Calculated properties

Within r2SCAN+rVV10, Pu2CsCl7 (Cmmm) is found to have a net magnetic moment of 0.00 μB/formula unit. AlCsTe2 (C2/c) was studied in r2SCAN+rVV10, where its magnetic moment per formula unit equals 0.00 μB.